Within HSEsol, rutile MnF₂ [P4₂/mnm] (remark: the highest polar mode's) is found to have an ω_TO(Γ) of 363 cm^-1.
Within r²SCAN-L, zinc blende ZnSe [F4̄3m] is found to have an ω_TO(Γ) of 200 cm^-1. Measurements on ZnSe (F-43m) find a zone-centre TO phonon of 215 cm⁻¹ (infrared absorption maximum).